Computed values

compound	space group	method	result
Ta2MoN3	P-6	rVV10	electronic density of states near the Fermi level (within about 0.2 eV) 0.453 states/eV per atom
ordered Ta0.5Nb0.5Al	Fm-3m, cubic	WC	electronic density of states near the Fermi level (within about 0.2 eV) 1.026 states/eV per atom; Fermi velocity averaged over the Fermi surface 4.085 10⁵ m/s